- Ba2Nb5O9 in P4/mmm, neutral Nb vacancy, site 2h at 0.5 0.5 0.34, Nb-rich: r2SCAN unrelaxed formation energy 4.25 eV, change of net moment 0.0 μB
- alpha-N4Si3 in P31c, no. 159, neutral vacant Si site, 6c site (0.08, 0.51, 0), under Si-rich conditions: r2SCAN unrelaxed formation energy 12.86 eV, change of net moment 2 μB
- NbO5V in Pnma, no. 62, neutral vacant Nb site, μ_Nb at the Nb-rich limit: r2SCAN unrelaxed formation energy 20.16 eV, change of net moment 1 μB
- Hf3P2 in Pnma, neutral Hf vacancy, site 4c at 0.37 0.25 0.07, Hf-rich: r2SCAN unrelaxed formation energy 2.44 eV
- Nb2O13Se4 in Pc, no. 7, neutral vacant Se site, 2a site (0.67, 0.07, 0.78), Se-rich conditions: r2SCAN unrelaxed formation energy 8.08 eV, change of net moment 2 μB
- Cl3La4NS3 in P6_3mc, no. 186, neutral vacant La site, 6c site (0.2, 0.8, 0.46), under La-rich conditions: r2SCAN unrelaxed formation energy 10.86 eV, change of net moment 1 μB
- Ga2O7Sr4 in P2_1/c, no. 14, neutral vacant Ga site, in the gallium-rich limit, 4e position at fractional coordinates 0.07, 0.57, 0.71: r2SCAN unrelaxed formation energy 9.33 eV, change of net moment 1 μB
- ScNiAl2 in Cmcm, neutral Ni vacancy, Ni-rich: r2SCAN unrelaxed formation energy 2.41 eV, change of net moment 0.0 μB
- RuTiV2 in Immm, no. 71, neutral vacant Ti site, μ_Ti at the Ti-rich limit: r2SCAN unrelaxed formation energy 4.09 eV, change of net moment 0.0 μB
- monazite NdO4P, neutral vacant O site, in the oxygen-rich limit, 4e position at fractional coordinates 0.41, 0.21, 0.12: r2SCAN unrelaxed formation energy 5.40 eV, change of net moment without 4f moments 0.0 μB
- RhSnTb in P-62m, no. 189, neutral vacant Sn site, μ_Sn at the Sn-rich limit: r2SCAN unrelaxed formation energy 2.74 eV, change of net moment without 4f moments 0.0 μB
- La2CuMnSe5 in Cmc21, neutral Se vacancy, site 4a at 0 0.05 0.64, Se-rich: r2SCAN unrelaxed formation energy 1.91 eV, change of net moment 1.6 μB
- HfAs2 in Pnma, neutral As vacancy, site 4c at 0.12 0.25 0.46, As-rich: r2SCAN unrelaxed formation energy 1.33 eV
- Mo2S3 in P2_1/m, no. 11, neutral vacant S site, in the sulfur-rich limit, 2e position at fractional coordinates 0.97, 0.25, 0.66: r2SCAN unrelaxed formation energy 3.13 eV
- Rh2Al5 in P63/mmc, neutral Al vacancy, site 2a at 0 0 0, Al-rich: r2SCAN unrelaxed formation energy 2.61 eV, change of net moment 0.0 μB
- G-La2O7Si2 in P2_1/c, no. 14, neutral vacant O site, in the oxygen-rich limit, 4e position at fractional coordinates 0.33, 0.58, 0.57: r2SCAN unrelaxed formation energy 6.41 eV, change of net moment 0.0 μB